DFT results

formula & symmetry & system & theory & formation energy at the VBM for charge state +1 [eV] & formation energy at the VBM for charge state -1 [eV] \\
\hline
Sr2Al6O11 & Pnnm & silicon substituting for aluminum (Si_{Al}), Wyckoff position 8h (0.12, 0.29, 0.21), at the chemical potential limit most favourable to the defect & r2SCAN with HSE06 band edges & -3.52 & 7.29 \\